r2SCAN gives Ni4Cu3Ga2 (space group P-3m1) a volume of the unit cell (9 atoms) of 102.2 Å³.